Formula & Symmetry & Functional & Formation energy [eV/atom] \\
\hline
BaAgSeF & No. 129 & r2SCAN & -2.28 \\
InGa$_2$Al$_3$As$_6$ (indium gallium aluminum arsenide) & No. 156 & PBEsol & -0.33 \\